When Na2Cd2AsP (P-4m2) is calculated with PET-OMAD-S (machine-learned potential), the volume is 22 Å³ per atom. When Zn19Sn12.7Si7.9O60.3 glass is calculated with r²SCAN (remark: a learned potential made the glass), the dielectric constant κ (static) is 12.156. When r-boron monosulfide (R-3m) is calculated with r2SCAN+rVV10, the specific heat (300 K) is 0.741 J g⁻¹ K⁻¹. When Ta2RhPt (P4/mmm) is calculated with r²SCAN, the single-crystal elastic constant C11 is 343 GPa, the single-crystal elastic constant C12 is 263 GPa, the single-crystal elastic constant C13 is 173 GPa, the single-crystal elastic constant C33 is 466 GPa, the single-crystal elastic constant C44 is 144 GPa and the single-crystal elastic constant C66 is 165 GPa.